Calculated properties

At the DFT-r2SCAN level, TiVB4 [P6/mmm] shows a λ⟨ω²⟩ (r2SCAN, with any SOC correction) of 912 meV², an ω_log (r2SCAN, with any SOC correction) of 45.3 meV and a thermodynamic critical field Hc at 0 K of 0 mT.

At the DFT-r2SCAN level, ZnY4S3 [No. 139] shows a λ⟨ω²⟩ (r2SCAN, with any SOC correction) of 90 meV² and an ω_log of 19.1 meV.